Calculated properties

| formula | symmetry | theory | result | experiment |
|---|---|---|---|---|
| Nb3Rh | Fm-3m | PBEsol | lowest zone-centre optic mode frequency (negative when imaginary) 172.3 cm⁻¹; direction-averaged CLTE at 300 K 6.790 ppm/K; Grüneisen constant γ at 300 K 1.806; constant-pressure heat capacity (Cp) at 300 K 96.96 J/(mol K); S_298.15 127.24 J/(mol K) | - |
| InAlSe2 | R3m | PBEsol | lowest zone-centre optic mode frequency (negative when imaginary) 43.49 cm⁻¹; constant-pressure heat capacity (Cp) at 300 K 98.44 J/(mol K); S_298.15 163.64 J/(mol K) | - |
| PtS2 | Fd-3m | PBEsol | lowest zone-centre optic mode frequency (negative when imaginary) 89.16 cm⁻¹; direction-averaged CLTE at 300 K 3.518 ppm/K; Grüneisen constant γ at 300 K 0.326; constant-pressure heat capacity (Cp) at 300 K 65.61 J/(mol K); S_298.15 76.20 J/(mol K) | PtS2 (Cd(OH)2 type, P-3m1): linear thermal expansion coefficient 37 10⁻⁶/K (powder, along c, 293 to 523 K, high-temperature X-ray diffraction); PtS2 (P-3m1): heat capacity 65.9 J/(mol K) (298.15 K); PtS2 (trigonal, P-3m1): standard entropy 75 J/(mol K) |
| D019 YMg3 | P63/mmc | PET-OMAD-S (machine-learned potential) | lowest zone-centre optic mode frequency (negative when imaginary) 72.88 cm⁻¹; direction-averaged CLTE at 300 K 20.06 ppm/K; basal-plane linear expansion coefficient α_⊥ at 300 K 14.76 ppm/K; linear expansion coefficient α_∥c at 300 K 30.65 ppm/K; Grüneisen constant γ at 300 K 1.477; constant-pressure heat capacity (Cp) at 300 K 96.80 J/(mol K) | - |
| TiSi4C5 | I-4m2 | PET-OMAD-S (machine-learned potential) | lowest zone-centre optic mode frequency (negative when imaginary) 147.4 cm⁻¹; direction-averaged CLTE at 300 K 1.818 ppm/K; Grüneisen constant γ at 300 K 0.480; constant-pressure heat capacity (Cp) at 300 K 148.8 J/(mol K); S_298.15 112.1 J/(mol K) | - |
| InGa3P2Sb2 | P-4m2 | PBEsol | lowest zone-centre optic mode frequency (negative when imaginary) 32.75 cm⁻¹; direction-averaged CLTE at 300 K 5.709 ppm/K; Grüneisen constant γ at 300 K 0.691; constant-pressure heat capacity (Cp) at 300 K 186.00 J/(mol K); S_298.15 277.04 J/(mol K) | - |
| In2PBi | I-42d | r²SCAN | lowest zone-centre optic mode frequency (negative when imaginary) 36.19 cm⁻¹; direction-averaged CLTE at 300 K 5.027 ppm/K; Grüneisen constant γ at 300 K 0.598; constant-pressure heat capacity (Cp) at 300 K 94.72 J/(mol K); S_298.15 164.00 J/(mol K) | - |
| RuTi2 | I4/mmm | PBEsol | lowest zone-centre optic mode frequency (negative when imaginary) 213.8 cm⁻¹; direction-averaged CLTE at 300 K 7.981 ppm/K; Grüneisen constant γ at 300 K 1.612; constant-pressure heat capacity (Cp) at 300 K 71.25 J/(mol K); S_298.15 81.84 J/(mol K) | - |
| CdSnPSb | I212121 | PBEsol | lowest zone-centre optic mode frequency (negative when imaginary) 40.58 cm⁻¹; direction-averaged CLTE at 300 K 4.321 ppm/K; Grüneisen constant γ at 300 K 0.498; constant-pressure heat capacity (Cp) at 300 K 94.44 J/(mol K); S_298.15 159.12 J/(mol K) | - |
| ZrAuAl | F-43m | PBEsol | lowest zone-centre optic mode frequency (negative when imaginary) 194.5 cm⁻¹; direction-averaged CLTE at 300 K 7.460 ppm/K; Grüneisen constant γ at 300 K 1.525; constant-pressure heat capacity (Cp) at 300 K 70.23 J/(mol K); S_298.15 94.77 J/(mol K) | - |
| InGaPAs | P3m1 | PET-OMAD-S (machine-learned potential) | lowest zone-centre optic mode frequency (negative when imaginary) 48.12 cm⁻¹; direction-averaged CLTE at 300 K 5.077 ppm/K; basal-plane linear expansion coefficient α_⊥ at 300 K 9.806 ppm/K; linear expansion coefficient α_∥c at 300 K -4.380 ppm/K; Grüneisen constant γ at 300 K 0.598; constant-pressure heat capacity (Cp) at 300 K 92.16 J/(mol K) | - |
| SrSc2ZrO6 | P-3m1 | PET-OMAD-S (machine-learned potential) | lowest zone-centre optic mode frequency (negative when imaginary) 67.30 cm⁻¹; direction-averaged CLTE at 300 K 7.801 ppm/K; Grüneisen constant γ at 300 K 1.370; constant-pressure heat capacity (Cp) at 300 K 200.2 J/(mol K); S_298.15 209.3 J/(mol K) | - |
| CaScSe2 | P4/mmm | PET-OMAD-S (machine-learned potential) | lowest zone-centre optic mode frequency (negative when imaginary) 86.36 cm⁻¹; direction-averaged CLTE at 300 K 16.62 ppm/K; basal-plane linear expansion coefficient α_⊥ at 300 K 16.54 ppm/K; linear expansion coefficient α_∥c at 300 K 16.79 ppm/K; Grüneisen constant γ at 300 K 1.946; constant-pressure heat capacity (Cp) at 300 K 97.08 J/(mol K) | - |
| YInN2 | I41/amd | PET-OMAD-S (machine-learned potential) | lowest zone-centre optic mode frequency (negative when imaginary) 121.9 cm⁻¹; direction-averaged CLTE at 300 K 9.392 ppm/K; basal-plane linear expansion coefficient α_⊥ at 300 K 8.475 ppm/K; linear expansion coefficient α_∥c at 300 K 11.22 ppm/K; Grüneisen constant γ at 300 K 1.786; constant-pressure heat capacity (Cp) at 300 K 85.16 J/(mol K) | - |
| AlIn5N6 | R3 | r²SCAN | lowest zone-centre optic mode frequency (negative when imaginary) 92.98 cm⁻¹; direction-averaged CLTE at 300 K 3.615 ppm/K; Grüneisen constant γ at 300 K 0.756; constant-pressure heat capacity (Cp) at 300 K 226.1 J/(mol K); S_298.15 242.8 J/(mol K) | - |
| TiPtPd2 | P4/mmm | PET-OMAD-S (machine-learned potential) | lowest zone-centre optic mode frequency (negative when imaginary) 123.8 cm⁻¹; direction-averaged CLTE at 300 K 11.12 ppm/K; Grüneisen constant γ at 300 K 2.488; constant-pressure heat capacity (Cp) at 300 K 97.44 J/(mol K); S_298.15 138.08 J/(mol K) | - |
| β-Be3N2 | - | r²SCAN | lowest zone-centre optic mode frequency (negative when imaginary) 247.1 cm⁻¹; direction-averaged CLTE at 300 K 4.786 ppm/K; basal-plane linear expansion coefficient α_⊥ at 300 K 7.531 ppm/K; linear expansion coefficient α_∥c at 300 K -0.702 ppm/K; Grüneisen constant γ at 300 K 0.981; constant-pressure heat capacity (Cp) at 300 K 66.05 J/(mol K) | Be3N2 (Ia-3): linear thermal expansion coefficient 2.5 10⁻⁶/K, heat capacity 15.38 cal/(mol K) |
| Si | Ia-3 | r²SCAN | lowest zone-centre optic mode frequency (negative when imaginary) 175.0 cm⁻¹; Grüneisen constant γ at 300 K 0.427; constant-pressure heat capacity (Cp) at 300 K 20.29 J/(mol K); S_298.15 19.97 J/(mol K) | Si (Fd-3m): Grüneisen parameter 0.46 (thermal Grüneisen parameter), heat capacity 20 J/(mol K) (at STP), standard entropy 18.83 J/(mol K) (298.15 K) |
| TiNiGe half-Heusler | - | PBEsol | lowest zone-centre optic mode frequency (negative when imaginary) 245.9 cm⁻¹; average high-frequency dielectric constant 21.69; direction-averaged CLTE at 300 K 7.989 ppm/K; Grüneisen constant γ at 300 K 1.499; constant-pressure heat capacity (Cp) at 300 K 68.31 J/(mol K); S_298.15 76.38 J/(mol K) | - |
| PdF2-type MgF2 | - | PET-OMAD-S (machine-learned potential) | lowest zone-centre optic mode frequency (negative when imaginary) 107.1 cm⁻¹; direction-averaged CLTE at 300 K 16.71 ppm/K; Grüneisen constant γ at 300 K 1.593; constant-pressure heat capacity (Cp) at 300 K 62.85 J/(mol K); S_298.15 57.66 J/(mol K) | MgF2 (P42/mnm): linear thermal expansion coefficient 11.5 10⁻⁶/K (ceramic, 293 to 773 K, hot-pressed), Grüneisen parameter 1.22, heat capacity 61.6 J/(mol K) (298 K), standard entropy 13.68 cal/(mol K) (single crystal, 298.15 K, adiabatic calorimetry) |
| Cu2AgAlS4 | I-42m | PET-OMAD-S (machine-learned potential) | lowest zone-centre optic mode frequency (negative when imaginary) 65.52 cm⁻¹; direction-averaged CLTE at 300 K 2.068 ppm/K; Grüneisen constant γ at 300 K 0.256; constant-pressure heat capacity (Cp) at 300 K 179.36 J/(mol K); S_298.15 245.68 J/(mol K) | - |
| HfZrGe2 | P4/mmm | PET-OMAD-S (machine-learned potential) | lowest zone-centre optic mode frequency (negative when imaginary) 76.03 cm⁻¹; direction-averaged CLTE at 300 K 9.050 ppm/K; basal-plane linear expansion coefficient α_⊥ at 300 K 9.020 ppm/K; linear expansion coefficient α_∥c at 300 K 9.111 ppm/K; Grüneisen constant γ at 300 K 1.576; constant-pressure heat capacity (Cp) at 300 K 95.24 J/(mol K) | - |
| CaBeSe2 | Cm | r²SCAN | lowest zone-centre optic mode frequency (negative when imaginary) 57.93 cm⁻¹; direction-averaged CLTE at 300 K 12.59 ppm/K; Grüneisen constant γ at 300 K 1.129; constant-pressure heat capacity (Cp) at 300 K 90.36 J/(mol K); S_298.15 126.08 J/(mol K) | - |
| SnGeO4 | Cmmm | PET-OMAD-S (machine-learned potential) | lowest zone-centre optic mode frequency (negative when imaginary) 97.92 cm⁻¹; direction-averaged CLTE at 300 K 4.551 ppm/K; Grüneisen constant γ at 300 K 0.979; constant-pressure heat capacity (Cp) at 300 K 110.34 J/(mol K); S_298.15 102.36 J/(mol K) | - |